Computed values

Within GGA-PBE, LiZrFe4Co6 [P4/mmm, no. 123] is found to have a volumetric mass density of 7.61 g cm⁻³, an energy above the convex hull of competing phases of 78 meV/atom, a cohesive energy Ec of 4.85 eV atom⁻¹ and a D(EF) of 0.38 per eV per atom.